C4HN5 (P21/c) / rVV10 / mean electron mass 2.41 m_e
CuCo2(AsO4)2 (P-1) / r2SCAN+U / rms displacement along one axis at 298 K (Cu) 0.086 Å / rms displacement along one axis at 298 K (Co) 0.087 Å / rms displacement along one axis at 298 K (As) 0.075 Å / rms displacement along one axis at 298 K (O) 0.097 Å
palladium tin arsenide (PdSn5As4) (I4/mmm) / r²SCAN / volume 23 Å³/atom
Sr3LaRuZnO8 (Amm2) / GGA-PBEsol / net moment 0.2 μB/atom
ZnGa2GeN4 (I-42m), Li replacing Zn (Li_Zn), reservoirs: phases into which the host would decompose / r2SCAN with HSE06 band edges (remark: further charges may be stable) / formation energy with Fermi level in mid gap 1.26 eV
ZrHSeBr (R3m) / r2SCAN+rVV10 / volume 19 Å³/atom
intermetallic YCu2Zn3 (P6/mmm) / r²SCAN / colour CIELAB (L*) 80 / colour CIELAB (a*) 5 / colour CIELAB (b*) 24 / colour CIELAB (C*) 24
bismuth copper oxide (Bi2Cu3O8) (P21/c) / r2SCAN+U / electrons per atom (filled shells, O 2p) 4.9 / band centre from the Fermi level (filled shells, O 2p) -3.29 eV
MgGa2Te3Se (P1) / r2SCAN and r2SCAN+rVV10 (remark: signs depend on the cell's orientation) / Pockels coefficient (r12) -0.62 pm/V / Pockels coefficient (r61) -0.40 pm/V / Pockels coefficient (r32) 0.38 pm/V / Pockels coefficient (r62) 0.30 pm/V / Pockels coefficient (r21) 0.21 pm/V / Pockels coefficient (r33) -0.13 pm/V
rhodium silicide (Rh2Si) (Pnma) / r²SCAN / phonon-limited resistivity at 300 K along the best direction in r2SCAN, with any correction for spin-orbit coupling 42.48 μΩ cm
CaMgAg4 (F-43m) / r²SCAN / interband ε2 (0.5 eV) 75 / interband ε2 (0.75 eV) 42 / interband ε2 (1 eV) 25 / interband ε2 (1.25 eV) 18 / interband ε2 (1.5 eV) 14 / interband ε2 (2 eV) 6.4
magnesium silver antimonide (MgAg4Sb) (C2/m) / r²SCAN / states at the Fermi level per eV per atom of its element (Ag 4d) 0.031 / states at the Fermi level per eV per atom of its element (Sb 5s) 0.054 / states at the Fermi level per eV per atom of its element (Sb 5p) 0.35
Sc3Pt4 (R-3) / r²SCAN / nearest neighbours (Sc–Pt) 2.73 Å / nearest neighbours (Pt–Pt) 2.77 Å
Pb4SeSTe2 (I-4) / GGA-PBEsol / energy of formation -0.2 eV/atom
intermetallic Sc6RuBi2 (P-62m) / r²SCAN / interband ε2 (3 eV) 16 / interband ε2 (5 eV) 9.3
intermetallic YV2Al20 (Fd-3m) / r²SCAN / states at the Fermi level per eV per atom of its element (Y 4d) 0.50 / states at the Fermi level per eV per atom of its element (V 3d) 0.76 / states at the Fermi level per eV per atom of its element (Al 3p) 0.18
In2GaP2As (I4mm) / GGA-PBEsol / volume 20 Å³/atom
intermetallic Y2AuGa (P4/mmm) / r²SCAN / permittivity at 633 nm (ε1) -5.8 / permittivity at 633 nm (ε2) 21
ScNi2B2 (I4/mmm) / r²SCAN (remark: metallic, and in good metals electrons carry most of the heat) / bulk over shear modulus 1.80 / longitudinal sound speed 7.89 km/s / transverse sound speed 4.46 km/s / mean sound speed 4.96 km/s / Debye temperature 683 K / minimum lattice thermal conductivity 2.0 W/(m K)
lanthanum indium selenide (La3InSe2) (Immm) / r2SCAN+rVV10 / unscreened plasma energy of free electrons 2.43 eV / least unscreened plasma energy over polarisations 2.15 eV / lowest plasmon 11.36 eV / plasmonic quality −ε1/ε2 at 633 nm 0.10 / sunlight absorbed by an opaque piece 56 % / daylight through a 10 nm film 51 %
(0 0 1) NbP2S8 surface (P-4n2), outermost layer 2 S, subsurface P, from the bulk band edges / HSE / surface ionization energy 6.0 eV
intermetallic Fe7Pt (Im-3m) / r²SCAN (remark: metallic, and in good metals electrons carry most of the heat) / bulk over shear modulus 2.36 / longitudinal sound speed 5.58 km/s / transverse sound speed 2.90 km/s / mean sound speed 3.25 km/s / Debye temperature 418 K / minimum lattice thermal conductivity 1.2 W/(m K)
titanium tantalum iridium oxide (Ti3Ta2Ir3O) (P63/mcm) / GGA-PBEsol / net moment 0.0 μB/atom
NiSnAs (Pmn21) / r²SCAN / resistivity times mean free path along worst axis 43.8 ×10⁻¹⁶ Ω m²
CdInSbTe (R3m) / r2SCAN+rVV10 / gap slope with pressure 107 meV/GPa / calculated gap slope with log volume -4.71 eV / calculated least direct gap slope with log volume -4.71 eV / hydrostatic bulk modulus 44.1 GPa
Fm-3m CdF2(111) on C2221 Y3TaO7(110) / r2SCAN+rVV10 / work of separation 1.82 J/m² / shortest distance across 2.19 Å / interface dipole 0.0500 eV
strontium tin lead hydride (Sr2SnPbH12) (R-3) / DFT-LDA / elastic Debye temperature 307.0 K
manganese lead oxide (MnPb3O8) (R-3m) / LDA (VWN) / net moment 0.2 μB/atom
RbKO2 (C2/c) / r2SCANh / calculated band gap 3.6 eV
Ba3Ga2(HPO3)6 (R-3) / r²SCAN / mean Bader charge (Ba) 1.71 e / mean Bader charge (Ga) 2.14 e / mean Bader charge (H) -0.60 e / mean Bader charge (P) 3.67 e / mean Bader charge (O) -1.55 e
hafnium(IV) oxide (Pca21), vacancy-Ti pair (V_O–Ti_Hf) / r²SCAN / transition level above valence band (+2/+1) 2.80 eV / transition level above valence band (+1/-1) 3.46 eV / transition level above valence band (-1/-2) 4.33 eV / transition level above valence band (-2/-4) 4.78 eV
intermetallic TiCu2Zn3 (P63/mmc) / r²SCAN / reflectance (450 nm) 44 % / reflectance (550 nm) 42 % / reflectance (633 nm) 51 % / reflectance (650 nm) 53 %